Simulation summary

compound	symmetry	system	functional	remark	result
Ba$_2$CaTe$_3$	No. 164	Te interstitial, under the most favorable growth conditions for the defect	r2SCAN+rVV10 with HSE06 band edges	-	formation energy with Fermi level in mid gap 0.82 eV
Ge2C	I41/amd	(110) surface, 11.0 Å film	r²SCAN	-	mean distance to the nearest neighbour 1.961 Å; distance between the film's outermost nuclei 9.812 Å; shortest distance between two atoms 1.829 Å
Pt4Cu5Ge	P-1	neutral Pt vacancy (next to 8 Cu, 1 Ge and 3 Pt), 30-atom cell, from the pure elements	HSE06	doubtful: it includes the strain energy of another functional's geometry	formation energy 1.72 eV
Sr$_6$SnO$_8$	No. 225	missing O atom, Wyck. 24e, frac. coords [0.21, 0, 0]	DD-RSH-CAM	further charges may be stable	transition level above valence band (+2/+1) 3.68 eV; transition level below conduction band (+2/+1) 2.01 eV; transition level above valence band (+1/0) 4.10 eV; transition level below conduction band (+1/0) 1.59 eV
Ga$_3$Al$_2$As$_5$	No. 119	-	r2SCAN+D3(BJ)+SOC	-	volume 22.5 Å³/atom
BaAgMgF$_6$	No. 12	-	r²SCAN	-	electrons per atom (filled shells, Ag 4d) 9.3; band centre from the valence band top (filled shells, Ag 4d) -2.19 eV; electrons per atom (filled shells, Ba 5p) 5.9; band centre from the valence band top (filled shells, Ba 5p) -9.52 eV; electrons per atom (filled shells, F 2p) 5.8; band centre from the valence band top (filled shells, F 2p) -2.34 eV
Sn6TeSe3S2	C2/m	-	HSE06	-	computed band gap with spin-orbit coupling 0.00 eV
Hf$_4$CAs$_2$N	No. 164	-	r²SCAN	-	states at Fermi level with spin-orbit coupling 0.33 per eV per atom